Simulation summary

Formula, Space group, System, Method, Result
silver gold indium telluride AgAuIn2Te4, No. 121, face: (0 0 1), "a learned potential, on slabs that it relaxed and DFT didn't", "weighted surface energy ⟨γ⟩ from the Wulff construction (slabs optimised with an ML potential, not with DFT) 0.37 J m⁻²; area fraction of the dominant facet family in the Wulff shape (MLIP-relaxed slabs, no DFT relaxation) 81 %; flatness of the Wulff polyhedron based on surface slabs relaxed only with a machine-learned force field 1.36; Wulff shape elongation (MLIP-relaxed slabs, no DFT relaxation) 1; Wulff shape sphericity (MLIP-relaxed slabs, no DFT relaxation) 0.89; Wulff area fraction of {001} from slabs relaxed with a machine-learned potential and not with DFT 6 %"
lanthanum manganese iron silicide La2Mn3FeSi4, No. 115, -, "a learned potential, on slabs that it relaxed and DFT didn't", "weighted surface energy ⟨γ⟩ from the Wulff construction (slabs optimised with an ML potential, not with DFT) 1.647 J m⁻²; area fraction of the dominant facet family in the Wulff shape (MLIP-relaxed slabs, no DFT relaxation) 47 %; flatness of the Wulff polyhedron based on surface slabs relaxed only with a machine-learned force field 1.21; Wulff shape elongation (MLIP-relaxed slabs, no DFT relaxation) 1; Wulff shape sphericity (MLIP-relaxed slabs, no DFT relaxation) 0.95"
Al2SnS4, I4, -, "a learned potential, on slabs that it relaxed and DFT didn't", "weighted surface energy ⟨γ⟩ from the Wulff construction (slabs optimised with an ML potential, not with DFT) 0.38 J m⁻²; area fraction of the dominant facet family in the Wulff shape (MLIP-relaxed slabs, no DFT relaxation) 38 %; flatness of the Wulff polyhedron based on surface slabs relaxed only with a machine-learned force field 1; Wulff shape elongation (MLIP-relaxed slabs, no DFT relaxation) 3.04; Wulff shape sphericity (MLIP-relaxed slabs, no DFT relaxation) 0.82"
Hf7O16Te, No. 4, face: (1 1 -4), "a learned potential, on slabs that it relaxed and DFT didn't", "weighted surface energy ⟨γ⟩ from the Wulff construction (slabs optimised with an ML potential, not with DFT) 0.90 J m⁻²; area fraction of the dominant facet family in the Wulff shape (MLIP-relaxed slabs, no DFT relaxation) 54 %; flatness of the Wulff polyhedron based on surface slabs relaxed only with a machine-learned force field 2.92; Wulff shape elongation (MLIP-relaxed slabs, no DFT relaxation) 1.07; Wulff shape sphericity (MLIP-relaxed slabs, no DFT relaxation) 0.73; A_{11−4}/A_total in the Wulff construction (slabs relaxed by MLIP, not by DFT) 31 %"